Calculated properties

- monoclinic Co2Y2Si (C2/c): r2SCAN cell volume per atom 17.7 A^3/atom
- Hf7Sb2As2 (Imm2): r2SCAN bulk resistivity times mean free path along the axis where the product is largest 29.7 ×10⁻¹⁶ Ω m²
- VNi5In (P4/mmm): r2SCAN occupation n_5p per In atom 2.4, band center ε_5p − E_F of occupied In states -3.31 eV
- orthorhombic SnPt5 (Cmmm): r2SCAN 11 component of the elastic stiffness tensor in Voigt notation 277 GPa, 12 component of the elastic stiffness tensor in Voigt notation 211 GPa, 13 component of the elastic stiffness tensor in Voigt notation 212 GPa, 22 component of the elastic stiffness tensor in Voigt notation 289 GPa, 23 component of the elastic stiffness tensor in Voigt notation 216 GPa, 33 component of the elastic stiffness tensor in Voigt notation 285 GPa
- apatite-type Cd5P3O12Cl: r2SCAN splitting of the top two valence bands 0.36 eV
- hexagonal NiBa2Si3 (P-62m): r2SCAN occupation n_5p per Ba atom 6.0, band center ε_5p − E_F of occupied Ba states -14.10 eV, occupation n_3d per Ni atom 8.9, band center ε_3d − E_F of occupied Ni states -2.12 eV, occupation n_3p per Si atom 3.4, band center ε_3p − E_F of occupied Si states -2.90 eV
- rhombohedral Al5As4Sb (R3m): PBEsol polycrystalline shear wave velocity 3.091 km s⁻¹, θ_D from the mean sound velocity 354.8 K
- tetragonal Fe4Ti3Zr (P4/mmm): r2SCAN+SOC magnetic anisotropy constant K 0.13 MJ/m³, anisotropy energy E_ani 0.018 meV per magnetic atom, μ₀H_a 1.3 T, hardness parameter κ 1.63, theoretical (BH)_max 12 kJ/m³, spin magnetization 0.25 T
- SrPd5 (P6/mmm), (11-21) surface: r2SCAN surface energy γ 1.36 J m-2
- trigonal YLaCN2O2 (P3m1), at 10 GPa: SevenNet-l3i5 (machine-learned potential) lowest Γ-point phonon frequency excluding acoustic modes (imaginary reported as negative) 98.07 cm-1
- tetragonal RhCo2Nb (P4/mmm): r2SCAN+SOC magnetic anisotropy constant K 0.57 MJ/m³, anisotropy energy E_ani 0.092 meV per magnetic atom, μ₀H_a 3.6 T, hardness parameter κ 2.10, theoretical (BH)_max 32 kJ/m³, spin magnetization 0.40 T
- tetragonal InCd2Hf (P4/mmm): r2SCAN bare Drude plasma energy 4.75 eV, unscreened plasma energy (minimum over polarisation directions) 4.40 eV, lowest plasmon frequency 12.07 eV, solar absorptance of an opaque sample 45 %, daylight transmittance of a 10 nm film 18 %, hyperbolic window width 0.00 eV